DFT results

Compound	Symmetry	Method	Result
Sc2Pd9Bi	P4/mmm	r²SCAN	unit cell volume (Z = 1) 194.2 Å³; volume per atom 16.18 Å³
PdAuCuSn2	P3m1	PET-MAD-S 1.6 (machine-learned potential)	unit cell volume 94.62 Å³; number of atoms in the cell 5
AlGaIn₂Sb₄	P-4m2	LDA	unit cell volume 247.0 Å³; number of formula units Z 1; volume per atom 30.88 Å³
GaNbY	P4/nmm	rev-vdW-DF2	unit cell volume (Z = 2) 129.0 Å³
NaZnSb	P4/nmm	PBEsol	unit cell volume (Z = 2) 143.0 Å³
F₅LiTl₄	I4/m	r²SCAN	unit cell volume (20 atoms) 364.2 Å³; volume per atom 18.21 Å³
SSeW	P-3m1	PET-OMAD-S+D3(BJ) (machine-learned potential)	unit cell volume (6 atoms) 106.1 Å³
GaRhZr	P-62m	r²SCAN	unit cell volume 152.4 Å³; number of formula units Z 3; volume per atom 16.93 Å³
B₂F₇Rb	C2	r2SCAN+rVV10	unit cell volume (20 atoms) 301.4 Å³; volume per atom 15.07 Å³
CdHgSTe₃Zn₂	Amm2	HISS	unit cell volume (16 atoms) 464.0 Å³
Zr5Sn2C3	R-3m	r²SCAN	unit cell volume (hexagonal axes) 512.4 Å³; number of formula units Z 3
Tb2O2BrCl	P4/nmm	rev-vdW-DF2	unit cell volume 222.2 Å³; number of atoms in the cell 12
AgTaO3	R-3c	PW91	unit cell volume (hexagonal axes) 371.2 Å³; number of atoms in the cell 30
Ba₃S₆Sc₂	I4/mmm	PET-OMat-S (machine-learned potential)	unit cell volume 619.8 Å³; number of atoms in the cell 22
C₂₆H₃₀N₈O₆S₂	P-1	r2SCAN+rVV10	unit cell volume (Z = 1) 673.2 Å³
TeTi	I4₁md	r2SCAN+SOC	unit cell volume 169.7 Å³; number of atoms in the cell 8